Calculated properties

Calculations on Al₅Pd₃Ru₃Sn [Cmm2] with MS-PBEl yield an average DOS within approximately ±0.4 eV of the Fermi level of 0.227 states/eV per atom. With r2SCAN meta-GGA, we obtain for BaYCuFeO5 [P4mm] an antiferromagnetic transition temperature of 430 K, a mean-field transition temperature TMF of 809 K, a Curie–Weiss temperature of -822 K, a bandwidth of spin-wave excitations of 471 meV, a maximum magnon velocity of 46 km s⁻¹ and a slowest magnon speed of 15 km s⁻¹. In the lab, BaYCuFeO5 (double perovskite) shows a Néel temperature of 450 K (oxygen content 5+delta). Calculations on a vacancy on the phosphorus sublattice (V_P) in BeLiP [P4/nmm] with r²SCAN with HSE06 band edges yield a (+1/0) thermodynamic transition level above the valence band edge of 1.73 eV and a (+1/0) thermodynamic transition level below the conduction band edge of 0.04 eV. With r2SCAN meta-GGA, we obtain for Al₉Ca₂Pt₃ [Cmcm] a max. phonon frequency of 409 cm^-1, an average phonon frequency of 231 cm^-1, a TD derived from the average phonon frequency of 444 K, a largest phonon band gap of 0 cm^-1, a ZPE of 43.0 meV/atom and an isochoric specific heat capacity (298 K) of 0.342 kJ/(kg K). With HSE06 hybrid DFT, we obtain for a (101) slab of AuLaO [P4/nmm] (10.6 Å slab) an E_vac − E_CBM of 3.23 eV. With PBEsol+DMFT, we obtain for a (001) slab of CoSiZr [Pnma] (10.6 Å slab) a largest screened d-shell local moment in the paramagnetic phase of 0.278 μ_B, a maximum instantaneous local moment of a d shell of 1.420 μ_B and a mass enhancement m*/m of 1.242. With HSE06 hybrid DFT, we obtain for indium-site niobium (Nb_In) in thortveitite-type indium disilicate (substitution level 1/6) a calculated largest spacing between adjacent energy levels near the Fermi level of 3.707 eV, a calculated ε(lowest unoccupied) − ε(highest occupied) of 0.808 eV, a cell spin magnetic moment of 2 μ_B and a largest on-site spin moment of 1.507 μ_B. Calculations on a (131) slab of C₅Hf₆ [C2/m] (C5Hf6 termination above C5Hf6) with r2SCAN meta-GGA yield a mean tensile surface stress (τ11 + τ22)/2 of 2.9 N/m. With HSE06 hybrid DFT, we obtain for Co₂NbPt₂Ru₂Ta [Pmmm] (1/1 SL) a calculated band-gap energy of 0.00 eV. Calculations on a vacancy on the iridium sublattice (V_Ir) in skutterudite iridium triphosphide (Δμ at the growth limit of lowest defect ΔHf) with r²SCAN with HSE06 band edges (remark: further charges may be stable) yield an E_form at the VBM (q = 0) of 3.08 eV, an E_form at the VBM (q = -1) of 3.09 eV, an E_form at the VBM (q = -2) of 3.12 eV and an E_form at the VBM (q = -3) of 3.20 eV. Calculations on HfScZn₆ [Amm2] with r2SCAN meta-GGA yield a main component Vzz of the EFG tensor at Sc of -2.08 ×10²¹ V/m², a Sc quadrupolar asymmetry parameter ηQ of 0.42, an absolute value of eQV_zz/h at the scandium nucleus of 11.1 MHz, a highest nuclear quadrupole resonance frequency of scandium of 2.33 MHz, a main component Vzz of the EFG tensor at Hf of -12.6 ×10²¹ V/m² and a Hf quadrupolar asymmetry parameter ηQ of 0.25. Calculations on Cl₅Cu₆O₈PbSe₂ [C2/m] with r²SCAN+rVV10 yield an electron m* (∥ b) of 2.4 m₀, a conduction-band effective mass along the bc-plane normal of 17 m₀ and an electron effective mass me* along the c direction of 23 m₀.